| Compound | Space group | System | Theory | Remark | Result |
|---|---|---|---|---|---|
| C11H8Br3O7Re | P-1 | - | r2SCAN+rVV10 | - | average Bader charge of Re 1.67 e; average Bader charge of H 0.28 e; average Bader charge of C 0.42 e; average Bader charge of O -1.21 e; average Bader charge of Br -0.02 e |
| Ta2Ag3K3Se8 | C2/c | - | HSE06 | - | computed smallest direct gap 2.68 eV; computed band gap including spin-orbit coupling 2.65 eV; computed direct gap E_g,dir with spin-orbit coupling included 2.65 eV |
| VRbCsS3 | C2/m | - | r2SCAN+rVV10 | - | mean Cs on-site force constant 29 N/m; mean Rb on-site force constant 31 N/m; mean V on-site force constant 364 N/m; mean S on-site force constant 126 N/m |
| CoTeCl | C2/m | - | HSE06 | - | computed smallest direct gap 1.93 eV; computed band gap including spin-orbit coupling 1.58 eV; computed direct gap E_g,dir with spin-orbit coupling included 1.90 eV |
| MoLiSiO4 | Cmcm | - | r2SCAN+U shifted to the HSE06 gap | - | long-wavelength refractive index 1.94; high-frequency dielectric constant 3.75; refractive index at a wavelength of 589 nm 1.98; zero-frequency electronic birefringence Δn(0) 0.070; birefringence Δn at 589 nm 0.080; Abbe number 30 |
| ZnCoMn2 | P4mm | - | rev-vdW-DF2 | - | density of states within about 0.2 eV of the Fermi energy 1.049 states/eV per atom; average Fermi velocity 1.640 10⁵ m/s; spin polarization around the Fermi energy 14.81 %; largest single-site spin moment (m_max) 3.227 Bohr magnetons |
| WMn2MgO6 | P21/c | - | r2SCAN+U | - | effective hole mass along a direction 8° from the a axis 4.1 m0; effective hole mass along a direction tilted 8° from the normal to the a–b plane 5.6 m0; m_h* along b 7.1 m0 |
| EuHPO4 | P21/c | - | r²SCAN | - | volume 12.1 Å3/atom |
| ordered Cs0.25Rb0.75Sr0.5Ca0.5As | Fmm2 | - | r²SCAN | - | volume 37.9 Å3/atom |
| Fe3O4 (100) (Fd-3m)/NaYS2 (10-14) (R-3m) junction | - | - | r2SCAN+rVV10 | - | minimum interfacial distance 2.20 Å; interface dipole potential -0.35 eV |
| zinc-blende CdTe | F-43m | As on Te's site next to a vacancy of Cd | HSE06 | As_Te–v_Cd can rearrange into a lower defect | spin magnetic moment in the -2 charge state 1 Bohr magnetons |
| PtAgAu4 | Cmmm | - | r²SCAN | - | reflectance (λ = 450 nm) 54 %; reflectance (λ = 550 nm) 59 %; reflectance (λ = 633 nm) 63 %; reflectance (λ = 650 nm) 64 % |
| Co2HfB2 | I4/mmm | - | r²SCAN | - | main component V_zz of the EFG tensor at Hf -18.8 ×10²¹ V/m²; η_Q(Hf) 0.00; unsigned quadrupole coupling constant (QCC) of Hf 1529 MHz; highest zero-field quadrupole resonance frequency of the Hf nuclei 328 MHz; main component V_zz of the EFG tensor at Co 1.06 ×10²¹ V/m²; η_Q(Co) 0.00 |
| BaFeN2 | C2/c | - | r²SCAN | - | u_rms(Ba) along a at 298 K 0.104 Å; r.m.s. amplitude of vibration of barium parallel to the b axis at 298 K 0.100 Å; rms thermal displacement of Ba atoms parallel to c at 298 K 0.142 Å; u_rms(Fe) along a at 298 K 0.080 Å; r.m.s. amplitude of vibration of iron parallel to the b axis at 298 K 0.096 Å; rms thermal displacement of Fe atoms parallel to c at 298 K 0.077 Å |
| Rh3Sb | I4/mmm | - | r2SCAN+rVV10 | - | formation energy -0.22 eV per atom |
| BaCuCl3 | P21/c | - | r2SCAN+rVV10 | - | volume 25.5 Å3/atom |